Calculated properties

tetragonal ZnNiTi<sub>4</sub> (P4/mmm, #123) | GGA-PBEsol | volume of the unit cell 89.39 Å³ | number of formula units Z 1 | volume per atom 14.90 Å³
marcasite-type OsSb<sub>2</sub> | BLYP | conventional cell volume (Z = 2) 141.0 Å³
tetragonal AgCuTi<sub>4</sub>Zr<sub>2</sub>N<sub>2</sub> (I4/mmm, #139) | r2SCAN+D3(BJ)+SOC | volume of the conventional unit cell 295.4 Å³ | number of formula units Z 2
In3GaN4 (I-42m) | r²SCAN | unit-cell volume 230.9 Å³ | number of atoms in the cell 16 | volume per atom 14.43 Å³
hexagonal Ir<sub>2</sub>Te (P6<sub>3</sub>/mmc, #194) | HISS | volume of the conventional unit cell 108.9 Å³ | number of formula units Z 2 | volume per atom 18.16 Å³
trigonal TiSi<sub>2</sub>S<sub>6</sub> (P-31m, #162) | GGA-PBEsol | unit cell volume (Z = 1) 152.1 Å³
orthorhombic Rb<sub>2</sub>C<sub>2</sub>O<sub>4</sub> (Pbam, #55) | HSE | cell volume (Z = 2) 264.6 Å³
trigonal HgNa<sub>6</sub>C<sub>48</sub> (P-3m1, #164) | r²SCAN | volume of the unit cell 711.7 Å³ | number of atoms in the cell 55
tetragonal Co<sub>2</sub>Sr<sub>3</sub>O<sub>5</sub>Cl<sub>2</sub> (I4/mmm, #139) | rev-vdW-DF2 | volume of the conventional unit cell (Z = 2) 354.4 Å³
Bi2VTe5 (P-1) | r2SCAN+rVV10 | volume of the conventional unit cell 2058 Å³ | number of formula units Z 8
ω-Zr (P6/mmm) | GGA-PBEsol | unit cell volume (3 atoms) 67.93 Å³
orthorhombic NiYSi<sub>2</sub> (Cmcm, #63) | GGA-PBE | volume of the conventional unit cell (Z = 4) 261.6 Å³
trigonal Hg<sub>5</sub>CoO<sub>6</sub> (P3m1, #156) | CHGNet 0.3.0 (machine-learned potential) (remark: doubtful: it relaxed to a cell whose proportions differ from the given one's by over 8%) | cell volume V 205.2 Å³ | number of formula units Z 1 | volume per atom 17.10 Å³
monoclinic CrVB<sub>7</sub>C (Pm, #6) | WC | cell volume (10 atoms) 73.32 Å³
tetragonal ordered Hf<sub>0.5</sub>Ti<sub>1.5</sub>P (I4mm, #107) | r2SCAN+SOC | cell volume (12 atoms) 184.5 Å³ | volume per atom 15.38 Å³
monoclinic ThK<sub>4</sub>O<sub>4</sub> (C2/m, #12) | r²SCAN | unit cell volume (18 atoms) 375.7 Å³ | volume per atom 20.87 Å³
tetragonal Ga<sub>2</sub>ZnCo<sub>3</sub> (P4/mmm, #123) | r2SCAN+rVV10 | conventional cell volume (Z = 1) 68.02 Å³
tetragonal NbTi<sub>2</sub>Si<sub>2</sub> (P4/mbm, #127) | WC | unit cell volume 152.0 Å³ | number of formula units Z 2
HfZrSn (Pnma) | MACE-MPA-0 (machine-learned potential) | conventional cell volume 265.8 Å³ | number of atoms in the cell 12
monoclinic NbSb<sub>4</sub> (C2/c, #15) | HISS | cell volume V (Z = 4) 547.3 Å³
SrCu4Sn2 (I4/mcm) | HSE | cell volume 529.4 Å³ | number of atoms in the cell 28 | volume per atom 18.91 Å³
rhombohedral CrLaS<sub>3</sub> (R-3, #148) | r²SCAN | conventional cell volume (hexagonal axes) 608.6 Å³ | number of formula units Z 6
tetragonal RuTiO<sub>4</sub> (P-42<sub>1</sub>m, #113) | MACE-MPA-0 (machine-learned potential) | conventional cell volume 129.8 Å³ | number of formula units Z 2
hexagonal Be<sub>2</sub>Pd<sub>3</sub>La (P6/mmm, #191) | r²SCAN | unit-cell volume 93.78 Å³ | number of atoms in the cell 6 | volume per atom 15.63 Å³